Simulation summary

formula	space group	functional	remark	result
Ag2 Ba2 S3	C2/m, monoclinic	r2SCAN+rVV10	-	computed Eg^dir 1.60 eV
Ge1 I1 O6 Rb1	P312, trigonal	HSE06 hybrid DFT	-	computed Eg^dir 4.72 eV; computed band gap with SOC 4.62 eV; computed Eg^dir (with SOC) 4.72 eV
F6 Hg1 I2 Si1	P-1, triclinic	HSE06 hybrid DFT	-	computed Eg^dir 3.12 eV; computed band gap with SOC 2.84 eV
Cl6 Mn1 Rb2	Fm-3m, cubic	HSE06 hybrid DFT	-	computed Eg^dir 2.21 eV; computed band gap with SOC 2.16 eV
Cs1 F5 Tc1	Pmc21, orthorhombic	r2SCAN meta-GGA	-	computed Eg^dir 2.61 eV
F6 Ga1 Li1 Rb1	Imma, orthorhombic	HSE06 hybrid DFT	-	computed Eg^dir 1.18 eV
Al1 Ge1 H1 Sr1	P3m1, trigonal	r2SCAN meta-GGA	-	computed Eg^dir 1.58 eV
hexagonal SrNiO3	-	HSE06 hybrid DFT	-	computed Eg^dir 3.20 eV
Mg2NCl	R-3m	HSE06 hybrid DFT	-	computed Eg^dir 3.65 eV
C12H10FN3O	P21, monoclinic	r2SCAN+rVV10	-	computed Eg^dir 2.30 eV
phenacite-type Li2MoO4	-	PBE0	-	computed Eg^dir 6.95 eV
K2 O8 Ru3	C2/m, monoclinic	HSE06 hybrid DFT	-	computed Eg^dir 1.47 eV
Br1 C1 Mg1 Sc1	P63mc, hexagonal	HSE06 hybrid DFT	-	computed Eg^dir 3.22 eV
PbRhH2F8	C2/m	HSE06 hybrid DFT	-	computed Eg^dir 1.91 eV
Cd1 O4 P1 Rb1	P21/m, monoclinic	HSE06 hybrid DFT	-	computed Eg^dir 4.92 eV; computed band gap with SOC 4.82 eV
C1 Cr1 Na3 O7 P1	P21/m, monoclinic	HSE06 hybrid DFT	-	computed Eg^dir 3.84 eV
Ag1 Br5 Fr2	I4mm, tetragonal	HSE06 hybrid DFT	-	computed Eg^dir 1.11 eV; computed band gap with SOC 0.81 eV; computed Eg^dir (with SOC) 0.98 eV
Ge2 Lu2 O7	P41212, tetragonal	GW (G0W0@r2SCAN)	-	computed Eg^dir 6.52 eV; quasiparticle weight at the valence band maximum 0.78; spectral weight of the quasiparticle peak at the CBM 0.84; computed band gap with SOC 6.39 eV; computed Eg^dir (with SOC) 6.39 eV
C10H9NO6	P-1, triclinic	HSE06 hybrid DFT	-	computed Eg^dir 4.22 eV; computed band gap with SOC 4.22 eV
Cl2 Cr1 I2 Rb2	Cmce, orthorhombic	r2SCAN+U+rVV10	-	computed Eg^dir 1.39 eV; computed band gap with SOC 1.38 eV
Br8 Cu1 Fe2 Rb1	C2/m, monoclinic	HSE06 hybrid DFT	-	computed Eg^dir 1.84 eV
TmMoO4F	P21/c	HSE06 hybrid DFT	4f levels left out	computed Eg^dir 5.51 eV
In2 O5 Sr2	C2/m, monoclinic	GW (G0W0@r2SCAN)	-	computed Eg^dir 3.84 eV; quasiparticle weight at the valence band maximum 0.76; spectral weight of the quasiparticle peak at the CBM 0.83; computed band gap with SOC 3.46 eV; computed Eg^dir (with SOC) 3.84 eV
La1 Li2 Np1 O6	R-3, rhombohedral	r2SCAN meta-GGA	-	computed Eg^dir 1.45 eV; computed band gap with SOC 1.14 eV